When a HgGa4Sb4Te(11-20) slab (space group R3m, #160) is calculated with the study of adsorption in HSE06 (starting from r2SCAN's structures), the E_ads(O) from HSE06 is 0.89 eV, the E_ads(S) from HSE06 is -0.19 eV and the ΔΔE_ads(O − S) from HSE06 hybrid DFT is 1.08 eV.